Within r²SCAN, Fe₂Sc₂Si₂C (C2/m) is found to have a unit cell volume of 190.1 Å³ and a number of atoms in the cell of 14.
Within r²SCAN, LaNi5Sb3 (Cmcm) is found to have a unit cell volume (36 atoms) of 631.8 Å³.
Sn₂Pb₅Se₂Te₅ (R3m) was studied in SevenNet-l3i5 (machine-learned potential), where its unit cell volume (hexagonal axes) equals 1389 Å³ and its number of formula units Z equals 3.
ZrSrGeO₅ (C2/c) was studied in r²SCAN, where its unit cell volume (32 atoms) equals 452.2 Å³.
Ta₂O₃N (Pn-3m) was studied in PBEsol, where its unit cell volume equals 121.0 Å³, its number of atoms in the cell equals 12 and its volume per atom equals 10.08 Å³.
NbTaBaO₆ (Pmc2₁) was studied in PBEsol, where its unit cell volume equals 246.2 Å³, its number of formula units Z equals 2 and its volume per atom equals 13.68 Å³.
Within MACE-MPA-0 (machine-learned potential), MoCrBiAgO₈ (I-4) is found to have a unit cell volume of 329.3 Å³ and a number of formula units Z of 2.
Within SCAN+rVV10, LiCs₂SbBr₆ (Fm-3m) is found to have a unit cell volume (Z = 4) of 1326 Å³ and a volume per atom of 33.16 Å³.